Calculated properties

Task: estimate the r2SCAN result for TaVMoO6 in P-31c.
Answer: mean-field transition temperature T_MF 515 K, asymptotic Curie temperature 514 K and magnon band width 260 meV

Q: What does r2SCAN give for Hf2FeNi in P4/mmm?
A: The mean-field transition temperature T_MF is 785 K, the asymptotic Curie temperature is 785 K and the magnon band width is 616 meV.

Q: What does r2SCAN give for ScRu4ZnGa2 in P4/mmm?
A: The mean-field transition temperature T_MF is 270 K, the asymptotic Curie temperature is 270 K and the magnon band width is 499 meV.

Task: estimate the r2SCAN result for Y3AlVS7 in P63.
Answer: mean-field transition temperature T_MF 416 K, magnon band width 84 meV and maximum spin wave speed c_max 40 km/s

Task: estimate the r2SCAN result for SrYCu2O5 in P4/mmm.
Answer: mean-field transition temperature T_MF 452 K, asymptotic Curie temperature -189 K, magnon band width 436 meV and maximum spin wave speed c_max 57 km/s

Task: estimate the r2SCAN result for potassium tetrafluoroargentate(II) (K2AgF4) in P21/c.
Answer: mean-field transition temperature T_MF 4.1 K and asymptotic Curie temperature 4.1 K
In experiments on K2AgF4 (P21/c), the Curie-Weiss temperature is 1 K (β, Na2CuF4 type).

Task: estimate the r2SCAN result for HfCrSi in Pnma.
Answer: mean-field transition temperature T_MF 1710 K, asymptotic Curie temperature -1510 K, magnon band width 398 meV and maximum spin wave speed c_max 130 km/s

Task: estimate the r2SCAN result for Na2CaGdF8 in I-4m2.
Answer: mean-field transition temperature T_MF 103 K, asymptotic Curie temperature 103 K and magnon band width 14 meV